DFT results

compound; space group; method; result
BiScHf2O8; Imm2; r²SCAN; unit cell volume (Z = 2) 305.8 Å³
ScTaB2; Pmn21; PET-OMat-S (machine-learned potential); "unit cell volume (8 atoms) 96.82 Å³; volume per atom 12.10 Å³"
NaGe3N4; Aea2; r2SCAN+rVV10; unit cell volume (64 atoms) 803.2 Å³
VS; P6_3/mmc; r²SCAN; unit cell volume (4 atoms) 62.76 Å³